## honeycomb sodium iridate
r²SCAN results
volume of the unit cell (Z = 4): 270.2 Å³
volume per atom: 11.26 Å³

## TlNpO₄ (C2/c)
r²SCAN results
unit cell volume (Z = 4): 408.7 Å³

## Hf₂TaN₂ (R3m)
r²SCAN results
unit cell volume (hexagonal axes, Z = 3): 199.1 Å³
volume per atom: 13.28 Å³

## Zr₄Li (C2/m)
r²SCAN results
conventional cell volume (Z = 2): 215.9 Å³

## MoSi2-type Ti₂Zn
r2SCAN+SOC results
unit-cell volume (Z = 2): 96.45 Å³
volume per atom: 16.08 Å³

## rutile niobium dioxide
PBE results
conventional cell volume: 71.89 Å³
number of atoms in the cell: 6

## Mg2PbCl6 (P-31m)
PBEsol results
unit cell volume: 221.7 Å³
number of atoms in the cell: 9

## Mo₃AlC₂ MAX phase
r²SCAN results
cell volume V: 149.0 Å³
number of formula units Z: 2

## Ba₂Ag₂Te₂Se (C2/m)
PBEsol results
unit-cell volume (14 atoms): 453.6 Å³

## Cs4I3F (Pm-3m)
PET-OMAD-S (machine-learned potential) results
volume of the conventional unit cell (Z = 1): 407.6 Å³

## Sc₂Ge₂S₇ (C2/m)
PBEsol results
volume of the unit cell: 497.8 Å³
number of formula units Z: 2

## TiPt2 (P21/m)
r²SCAN results
cell volume V (24 atoms): 364.8 Å³
volume per atom: 15.20 Å³